DFT results

compound & symmetry & theory & remark & result \\
\hline
Au$_2$ScInS$_4$ & P2/m, monoclinic & r2SCAN & - & magnetic moment per formula unit 0.00 μB \\
K$_2$MgO$_2$ & Ibam, orthorhombic & r2SCAN & - & magnetic moment 0.00 μB/formula unit \\
Ba$_9$Pd$_6$O$_2$ & R$\bar{3}$, rhombohedral & r2SCAN & - & net moment per formula unit 0.00 μB \\
LiBeGe & P4/nmm, tetragonal & r2SCAN & - & net magnetic moment 0.00 μB per formula unit \\
CaScAl$_3$O$_7$ & Cc, monoclinic & HSE06 & - & magnetic moment 0.00 μB per formula unit \\
ScAlSi & F$\bar{4}$3m, cubic & r2SCAN & - & magnetic moment per formula unit 0.00 μB \\
Nb3Te4S2 & C2/m & vdW-DF3-opt2 & - & net moment 0.00 μB/formula unit \\
MnFePdNi & P4mm, tetragonal & PBEsol & another spin order may be lower & total magnetic moment per formula unit 7.39 μB \\
Gd$_4$O$_4$(BO$_3$)Cl & P2$_1$/c, monoclinic & r2SCAN & - & net magnetic moment 0.00 μB/formula unit \\
Sr$_2$MgAs$_2$ & Ibam, orthorhombic & r2SCAN+rVV10 & - & magnetic moment 0.00 μB per formula unit \\
PbTh$_3$O$_8$ & I$\bar{4}$3m, cubic & r2SCAN & - & net moment per formula unit 0.00 μB \\
Fe$_2$TeSO$_8$F$_2$ & C2, monoclinic & PBEsol & not the ground state & magnetic moment 10.00 μB/formula unit \\
LiLa2NbO6 & P21/c & r2SCAN+U & - & total magnetic moment 0.00 μB per formula unit \\
PdRe$_2$O$_8$ & C2, monoclinic & vdW-DF3-opt2 & - & magnetic moment per formula unit 0.00 μB \\
MoOS & F$\bar{4}$3m, cubic & HSE06 & doubtful: the cells may differ in a second way, such as a distortion that only some of them made, so their differences needn't come from the stated change; another spin order may be lower & total magnetic moment per formula unit 2.00 μB \\
Ag$_2$PbFeF$_8$ & P2/m, monoclinic & r2SCAN+U & - & magnetic moment 4.00 μB per formula unit \\